With DFT (r2SCAN), we obtain for SrNb2Si4O14 (#7) a mass density of 3.36 g/cm3, a ΔE vs. competing phases of 28 meV/atom and an energy of cohesion of 6.52 eV atom⁻¹.
With r2SCAN+rVV10, we obtain for C6H16N2O10Te2V2 (#2) a bulk modulus B_0 of 30 GPa.
With HISS, we obtain for Al3BN2P2 (P-4m2) (remark: without LO-TO splitting) an ω_max(Γ) of 775 1/cm.
Calculations on LaAlIn2O6 (R-3) with HSE12 yield a calculated min. direct gap of 4.662 eV.